Computed values

r2SCAN predicts that BiAg4Mg (F-43m) has a density of states at the Fermi level with spin-orbit coupling of 0.41 per eV per atom. r2SCAN gives cubic CdO2 (Pa-3) a Cd phonon band center of 126 cm^-1 and an O phonon band center of 405 cm^-1. r2SCAN predicts that NbTiBiSrO6 (F-43m) has a magnetic moment of 0.00 μ_B/atom. r2SCAN gives Ga3Ni4V (P4/mmm) an occupation n_4p per Ga atom of 2.5 and a band center ε_4p − EF of occupied Ga states of -4.77 eV. HSE06 + spin-orbit coupling predicts that Bi3InSe6 (R3m) has an electron effective mass of 0.20 m_0. SevenNet-0 (machine-learned potential) gives Ti2SnBa3O9 (P-3m1) a bulk modulus K of 155 GPa. r2SCAN predicts that Y3Ru2Ga4 (C2/m) has a DOS(EF) of 0.44 per eV per atom. r2SCAN predicts that CrMnSi2 (P21) has a PDOS(EF) of chromium 3d orbitals per eV per atom of Cr of 0.33, a PDOS(EF) of manganese 3d orbitals per eV per atom of Mn of 0.36 and a PDOS(EF) of silicon 3p orbitals per eV per atom of Si of 0.045.